Computed values

Compound	Symmetry	Theory	Bulk elastic modulus [GPa]	observed
Ru2LaNaO6	P4/mmm	SevenNet-l3i5 (machine-learned potential)	169	-
RuLaGe	P4/nmm	r²SCAN	73	-
AuCuLu10	I4/mmm	PET-OMat-S (machine-learned potential)	49	-
CaSiO3	P21/c	r²SCAN+rVV10	104	CaSiO3 (perovskite, Pm-3m): bulk modulus = 246 GPa (298 K, extrapolated to zero pressure (unquenchable phase), K0' fixed at 4, XRD compression)